Simulation summary

r2SCAN+rVV10 gives C16H8In2O10 (I4122) an indium electric field gradient (V_zz) of 7.32 ×10²¹ V/m², an EFG asymmetry parameter η at the In site of 0.37, an absolute value of eQV_zz/h at the indium nucleus of 137 MHz and a highest nuclear quadrupole resonance frequency of indium of 22.5 MHz.
PET-OMat-S (machine-learned potential) predicts that RhNi5Sc2B4 (Cmmm) has an enthalpy of formation of -0.52 eV atom⁻¹.
r2SCAN predicts that CaCuCmO3Cl (P4/nmm) has an E_hull of 11 meV atom⁻¹, a cohesive energy of 5.34 eV atom⁻¹, a density ρ of 7.00 g/cm3, a total moment μ_tot of 0.00 μB per formula unit and a formation energy with SOC of -2.529 eV atom⁻¹.
r2SCAN predicts that Ag2SiSe3 (Cc) (at 6 GPa) has a V/N of 21.0 A^3/atom.
r2SCAN gives Zn2HgMgTeSe3 (P1) an enthalpy of formation of -0.77 eV atom⁻¹.
r2SCAN predicts that AlIn5Ca6 (Cmmm) has a shortest Ca–Al bond length of 3.28 Å and a shortest Ca–In bond length of 3.28 Å.
r2SCAN+rVV10 predicts that the Ni3Sn4(001)/Mg3NF3(100) interface (remark: this method failed a lab check: work of separation) has a work of interfacial separation of 0.678 J/m².
PBEsol predicts that Rh2ZrHfAs2 (R3m) has a lowest ω_opt(Γ) (< 0 if imaginary) of 93.56 1/cm.
r2SCAN+rVV10 predicts that HgBiAs (P3m1) has an As 4s PDOS per atom integrated over occupied states of 1.8, a centre of gravity of the occupied As 4s states with respect to the Fermi energy of -10.81 eV, an As 4p PDOS per atom integrated over occupied states of 3.7 and a centre of gravity of the occupied As 4p states with respect to the Fermi energy of -3.14 eV.
r2SCAN+rVV10 predicts that MoSe (Pmm2) has an enthalpy of formation of -0.50 eV atom⁻¹. Experimentally, Mo6Se6 (phase not stated) has a formation enthalpy of -478.4 kJ/mol, or -0.4132 eV/atom (298 K, fluorine combustion calorimetry).
r2SCAN predicts that Al and Nb on each other's sites in Ba2AlNbO6 (Fm-3m) (charge: 0) has an antisite pair formation energy (nearby sites) of 1.23 eV.
r2SCAN predicts that BiLiBaTe3 (P21/m) has a Li-site bond length averaged over the 6 nearest neighbours of 2.902 Å.
LAK gives a neutral Sb-on-Sr antisite in SrSbO2Cl (Cmcm) (30-atom cell) a net μ_spin per cell of 1 μB and a maximum atom-resolved spin moment of 0.297 μB.
PBEsol predicts that NiSnTe2 (R-3m) has a bulk elastic modulus of 72 GPa.
r2SCAN predicts that ZnMgSeS (P3m1) (for T = 300 K) has a median mean free path of heat-carrying phonons of 110 nm, a median group velocity of heat-carrying phonons of 2.3 km/s and a median lifetime of heat-carrying phonons of 44 ps.
B3LYP predicts that ilmenite-type cobalt metatitanate (remark: of the electrons alone, at long wavelengths) has a n of 2.30 and a refractive index anisotropy (Δn) of 0.187.